Computed values

LiGaGe2Si5As2 (P3m1, #156) was studied in r²SCAN+rVV10, where its cell volume equals 232.6 Å³ and its number of formula units Z equals 1.
TeSe4 (Cc, #9) was studied in r²SCAN+D4, where its cell volume (20 atoms) equals 658.2 Å³.
cubic ZrV2O7 (Pa-3, #205) was studied in r²SCAN+U, where its cell volume (Z = 4) equals 708.8 Å³ and its volume per atom equals 17.72 Å³.
Within DFT-LDA, RbPt4Tl (Cm, #8) is found to have a cell volume (12 atoms) of 250.9 Å³.
Within DFT (PBEsol), HfZrTiN3 (P-3m1, #164) is found to have a cell volume (12 atoms) of 130.3 Å³.
Within PET-OMAD-S (machine-learned potential), SiGe (P3m1, #156) is found to have a cell volume of 127.3 Å³, a number of formula units Z of 3 and a volume per atom of 21.22 Å³.
PdNi (Pmmn) was studied in SevenNet-0 (machine-learned potential), where its cell volume equals 53.13 Å³, its number of formula units Z equals 2 and its volume per atom equals 13.28 Å³.
NaIn2I3 (Immm) was studied in DFT (PBEsol), where its cell volume equals 450.7 Å³, its number of formula units Z equals 2 and its volume per atom equals 37.56 Å³.
Within DFT (PBEsol), alpha-Sn (Fd-3m, #227) is found to have a cell volume (8 atoms) of 280.5 Å³.
perovskite LiNiH3 was studied in DFT (PBE), where its cell volume equals 34.20 Å³, its number of atoms in the cell equals 5 and its volume per atom equals 6.840 Å³.
Within DFT (r2SCAN), SrRhNpO6 (P-31c, #163) is found to have a cell volume (Z = 2) of 265.1 Å³.
Within DFT (r2SCAN), Ti4MoSb (P3m1, #156) is found to have a cell volume (Z = 1) of 102.5 Å³.
Fe9Co2Ni (P4/mmm, #123) was studied in DFT (r2SCAN), where its cell volume equals 138.2 Å³, its number of formula units Z equals 1 and its volume per atom equals 11.51 Å³.
Within mBEEF, Al (P-62m, #189) is found to have a cell volume of 148.2 Å³ and a number of atoms in the cell of 9.
Yb2SnTiO6 (P4/mmm, #123) was studied in DFT (PBEsol), where its cell volume equals 118.1 Å³ and its number of atoms in the cell equals 10.
Within r²SCAN+rVV10, K2Sc2PaSe6 (C2/m, #12) is found to have a cell volume (Z = 2) of 641.7 Å³.